Simulation summary

[r²SCAN] Cd2AuAg (space group Fm-3m, no. 225): cell volume V = 299.5 Å³, number of atoms in the cell = 16
[HSE06] SnGe (space group F-43m): cell volume V (8 atoms) = 230.2 Å³, volume per atom = 28.78 Å³
[r2SCAN+rVV10] In2SiTe (space group I-42d, no. 122): cell volume V = 503.7 Å³, number of atoms in the cell = 16
[r2SCAN+rVV10] Mg5ZnTe6 (space group P-31m): cell volume V (Z = 1) = 307.0 Å³
[PBEsol] ordered CdSe0.75S0.25 (space group P-43m, no. 215): cell volume V = 216.9 Å³, number of atoms in the cell = 8, volume per atom = 27.11 Å³
[PET-MAD-S 1.6 (machine-learned potential)] In4Br7 (space group R-3m, no. 166): cell volume V (hexagonal axes, 66 atoms) = 2378 Å³
[SevenNet-0 (machine-learned potential)] cubic perovskite SnCaO3: cell volume V = 67.23 Å³, number of atoms in the cell = 5, volume per atom = 13.45 Å³
[PET-MAD-S 1.6 (machine-learned potential)] SrRhIrGe2 (space group I-4m2): cell volume V = 191.8 Å³, number of formula units Z = 2, volume per atom = 19.18 Å³
[r²SCAN] Ti3Rh4Ga (space group Pmma): cell volume V (16 atoms) = 231.0 Å³
[PET-OMat-S (machine-learned potential)] CuAg2Co (space group R3m, no. 160): cell volume V (hexagonal axes) = 176.7 Å³, number of formula units Z = 3
[MACE-MPA-0 (machine-learned potential)] TiZr2GeO8 (space group Cmmm, no. 65): cell volume V = 282.1 Å³, number of atoms in the cell = 24
[r²SCAN] ZnIr7 (space group Fm-3m, no. 225): cell volume V (32 atoms) = 451.5 Å³
[r²SCAN] Au2Mg3Sc (space group Pmc21, no. 26): cell volume V = 236.6 Å³, number of atoms in the cell = 12
[PET-OMat-S (machine-learned potential)] Au4La (space group I4/mmm, no. 139): cell volume V = 221.2 Å³, number of atoms in the cell = 10
[r2SCAN-L] AgCaO2 (space group P4/mmm, no. 123): cell volume V (Z = 1) = 52.32 Å³
[HSEsol] inverse spinel Fe2CuO4 (space group Imma, no. 74): cell volume V (28 atoms) = 287.3 Å³, volume per atom = 10.26 Å³
[r2SCAN+rVV10] SnMgK2S4 (space group I-42m, no. 121): cell volume V = 390.5 Å³, number of atoms in the cell = 16, volume per atom = 24.41 Å³
[PBEsol] bixbyite-type V2O3: cell volume V (80 atoms) = 802.6 Å³
[r²SCAN] Tl3Rh2Gd3 (space group P-62m, no. 189): cell volume V = 189.1 Å³, number of atoms in the cell = 8, volume per atom = 23.64 Å³
[OFR2] VWMoRu (space group F-43m): cell volume V = 231.3 Å³, number of formula units Z = 4
[r²SCAN] Dy3P2Se (space group P-3m1, no. 164): cell volume V = 138.3 Å³, number of atoms in the cell = 6, volume per atom = 23.05 Å³
[MACE-MPA-0 (machine-learned potential)] Ru3Sb (space group Pmmn): cell volume V = 119.7 Å³, number of atoms in the cell = 8
[r2SCAN+D4] NdIr2 (space group Fd-3m): cell volume V (24 atoms) = 443.5 Å³, volume per atom = 18.48 Å³
[optB88-vdW] Al2GaInN4 (space group Pm, no. 6): cell volume V = 196.2 Å³, number of formula units Z = 2, volume per atom = 12.26 Å³
[HSE06] CsRb5Au4I2 (space group C2): cell volume V = 1174 Å³, number of formula units Z = 2, volume per atom = 48.90 Å³
[vdW-DF3-opt2] Mo15W (space group Pm-3m, no. 221): cell volume V = 249.1 Å³, number of formula units Z = 1
[r²SCAN] FeGa2Se4 (space group I-4): cell volume V = 342.9 Å³, number of formula units Z = 2
[r2SCAN+rVV10] MnBaSi (space group P4/nmm, no. 129): cell volume V = 152.9 Å³, number of atoms in the cell = 6
[r2SCAN+rVV10] BiLi2Cs (space group Pmmn, no. 59): cell volume V (8 atoms) = 263.5 Å³, volume per atom = 32.94 Å³
[optB88-vdW] WS3 (space group Pm-3m, no. 221): cell volume V = 103.2 Å³, number of formula units Z = 1
[r²SCAN] WO3 (space group P-421m, no. 113): cell volume V (Z = 4) = 223.2 Å³
[r²SCAN] YLaBa8Se10 (space group P4, no. 75): cell volume V = 681.0 Å³, number of formula units Z = 1